Computed values

crystal & symmetry & functional & result \\
\hline
C2NbSi & P-4m2, no. 115 & MACE-MPA-0 (machine-learned potential) & unit cell volume 48.72 Å³; number of formula units Z 1; volume per atom 12.18 Å³ \\
GdRhF6 & R-3 & r²SCAN+rVV10 & unit cell volume (hexagonal axes) 337.2 Å³; number of atoms in the cell 24; volume per atom 14.05 Å³ \\
InO4Ta & C2, no. 5 & MACE-MPA-0 (machine-learned potential) & unit cell volume 601.1 Å³; number of atoms in the cell 48 \\
HfNZr3 & Pmn2_1, no. 31 & r²SCAN & unit cell volume 192.0 Å³; number of atoms in the cell 10; volume per atom 19.20 Å³ \\
MoN2Zn & P6_3mc, no. 186 & HSE & unit cell volume (Z = 2) 83.05 Å³ \\
AlIn2N2P & Pm, no. 6 & PET-OMat-S (machine-learned potential) & unit cell volume (12 atoms) 203.1 Å³; volume per atom 16.92 Å³ \\
Cu3S2Se2Sn & Pmn2_1, no. 31 & GGA-PBE & unit cell volume 341.6 Å³; number of formula units Z 2 \\
Cu6PdPt & P4/mmm, no. 123 & AM05 & unit cell volume (Z = 1) 98.05 Å³ \\
Mg2CrBi & P-3m1 & r²SCAN+rVV10 & unit cell volume (Z = 20) 1837 Å³ \\
C4HgN8Zn3 & I-42m, no. 121 & r²SCAN & unit cell volume 448.6 Å³; number of formula units Z 2 \\
Nb2Se6Ta & C2/m, no. 12 & r²SCAN+rVV10 & unit cell volume 399.4 Å³; number of formula units Z 2; volume per atom 22.19 Å³ \\
Cs2Mg(SO4)2·6H2O & P21/c & r²SCAN & unit cell volume (Z = 2) 725.4 Å³; volume per atom 11.70 Å³ \\
Cl6KTcTl & P-31c, no. 163 & r²SCAN+rVV10 & unit cell volume (18 atoms) 536.0 Å³ \\
BaCr2O6Ru & P-1, no. 2 & r²SCAN+U & unit cell volume (Z = 4) 464.0 Å³ \\
Ga3O7V & R3m, no. 160 & r²SCAN & unit cell volume (hexagonal axes) 391.7 Å³; number of formula units Z 3 \\
Ba2CuZn & R3m, no. 160 & SevenNet-l3i5 (machine-learned potential) & unit cell volume (hexagonal axes, 12 atoms) 471.4 Å³ \\
BaAu2Al3 & C2/m & r²SCAN & unit cell volume (24 atoms) 534.7 Å³ \\
Dy3Rh2In3 & Cmcm & r²SCAN+rVV10 & unit cell volume 721.6 Å³; number of formula units Z 4 \\
S3Sb4Te3 & C2/m, no. 12 & PET-MAD-S 1.6+D3(BJ) (machine-learned potential) & unit cell volume 574.0 Å³; number of atoms in the cell 20 \\
B6Co12Pr & R-3m, no. 166 & r²SCAN & unit cell volume (hexagonal axes) 566.0 Å³; number of atoms in the cell 57; volume per atom 9.930 Å³ \\
LiRhSnTi & F-43m, no. 216 & r²SCAN & unit cell volume (16 atoms) 245.7 Å³ \\
S2Sn & Fd-3m, no. 227 & GGA-PBE & unit cell volume (48 atoms) 1192 Å³ \\
MoS8W3 & Cm, no. 8 & GFN1-xTB (tight binding) & unit cell volume (24 atoms) 408.6 Å³ \\
Ga4PbSn3 & I-42m, no. 121 & RPBE & unit cell volume 419.2 Å³; number of atoms in the cell 16 \\
roquesite (CuInS2) & - & r²SCAN+rVV10 & unit cell volume 335.0 Å³; number of atoms in the cell 16; volume per atom 20.94 Å³ \\
Ba2FeI6 & Fm-3m & LDA & unit cell volume 1167 Å³; number of formula units Z 4 \\
Pd2VW & Cmmm, no. 65 & HSE & unit cell volume 115.2 Å³; number of atoms in the cell 8 \\
LiH3N3C3Se3Cl & R3m, no. 160 & GGA-PBEsol & unit cell volume (hexagonal axes, 42 atoms) 752.3 Å³; volume per atom 17.91 Å³ \\
Au3PSe4 & I-42m, no. 121 & SevenNet-0 (machine-learned potential) & unit cell volume 405.4 Å³; number of formula units Z 2 \\
CoInMn & I4mm, no. 107 & MACE-MPA-0 (machine-learned potential) & unit cell volume 89.80 Å³; number of formula units Z 2 \\
Ge7O16Zr & C2, no. 5 & HSE & unit cell volume 820.3 Å³; number of atoms in the cell 48 \\
LuYSc2O6 & R32 & SevenNet-l3i5+D3(BJ) (machine-learned potential) & unit cell volume (hexagonal axes) 371.1 Å³; number of atoms in the cell 30 \\